First-principles data

[r2SCAN] non-crystalline Ta0.6Si0.2N0.2 (remark: a learned potential made the glass; some cells are partly ordered): phonon heat capacity Cv(100 K) in the harmonic approximation = 0.108 kJ/(kg K), phonon heat capacity Cv(150 K) in the harmonic approximation = 0.140 kJ/(kg K), phonon heat capacity Cv(200 K) in the harmonic approximation = 0.160 kJ/(kg K), phonon heat capacity Cv(250 K) in the harmonic approximation = 0.174 kJ/(kg K), phonon heat capacity Cv(300 K) in the harmonic approximation = 0.184 kJ/(kg K), phonon heat capacity Cv(400 K) in the harmonic approximation = 0.195 kJ/(kg K)
[r²SCAN shifted to the HSE06 gap] orthorhombic SrCu4S3 (space group Cmcm, #63): calculated E_onset − Eg = 0.49 eV, direct absorption edge (α = 10 μm⁻¹) = 2.69 eV, linear absorption coefficient (direct transitions, 589 nm) = 6.5 per μm, ideal PCE at 0.5 μm absorber thickness (direct transitions only) = 18.8 %
[PET-OMat-S (machine-learned potential)] In8P5As2Sb (space group Amm2): isotropic shear modulus μ (Hill approximation) = 27.97 GPa, Young's modulus (Voigt–Reuss–Hill average) = 71.00 GPa, νH = 0.269, empirically predicted hardness HV = 4.223 GPa
[r2SCAN] CsNdNb2O7 (space group P4/mmm): effective mass of conduction electrons within the a–b plane = 0.35 m_0
[r²SCAN+D3(BJ)-ATM+SOC] La4PAsSb2 (space group P2/m), +0.5% uniaxial strain along [001]: density of states within about 0.2 eV of the Fermi energy = 0.083 states/eV per atom
[r²SCAN+rVV10] rhombohedral C3H9In (space group R-3, #148): calculated electronic band gap = 4.2 eV
[PBEsol] Ba2BiSbO6 (space group R-3), +2% biaxial strain in the (0001) plane: lowest zone-centre optic mode frequency (negative when imaginary) = 66.61 1/cm, mean electronic dielectric constant ε∞ = 5.587, isotropically averaged refractive index n(λ → ∞) = 2.364, birefringence (ne − no) = -0.092
[r2SCAN] Mn2Ir3Al (space group Cmmm): volume per atom = 14 A^3/atom
[PBEsol] RuAl2 (space group Fddd), -2% biaxial strain in the (001) plane: strain energy = 13.66 meV/atom, mean in-plane stress σ∥ (positive = tensile) = -8.358 GPa
[r2SCAN] tetragonal CeMg5Ru2 (space group P42/ncm, #138): mean Bader effective charge QB of Ce = 0.81 e, mean Bader effective charge QB of Mg = 1.33 e, mean Bader effective charge QB of Ru = -3.73 e
[r²SCAN+rVV10] monoclinic CdZn2Te3 (space group Cc, #9): average on-site IFC (Cd) = 82 N/m, average on-site IFC (Zn) = 84 N/m, average on-site IFC (Te) = 119 N/m
[r²SCAN+rVV10 with HSE06 band edges] hexagonal NbAu2(10-10) on top of tetragonal PtS(112) (remark: this method failed a lab check: a barrier's change between two metals on one substrate): Ec − EF at the interface = 0.65 eV, EF − Ev at the interface = 0.92 eV
[r2SCAN] tetragonal TaMo4Si3 (space group I4/mcm, #140): electronic DOS at the Fermi energy = 0.59 per eV per atom
[r2SCAN] hexagonal LaScAl6 (space group P-6m2, #187): imaginary part of the dielectric constant due to interband transitions at 0.5 eV = 62, imaginary part of the dielectric constant due to interband transitions at 0.75 eV = 32, imaginary part of the dielectric constant due to interband transitions at 1 eV = 40, imaginary part of the dielectric constant due to interband transitions at 1.25 eV = 44, imaginary part of the dielectric constant due to interband transitions at 1.5 eV = 35, imaginary part of the dielectric constant due to interband transitions at 2 eV = 35
[r²SCAN+rVV10] monoclinic KAgMgS2 (space group P2/c, #13): splitting of the top two valence bands = 0.55 eV
[r2SCAN] Ag3AsO3 (space group R3c), +1.5% biaxial strain in the (0001) plane: me* = 1.14 m_0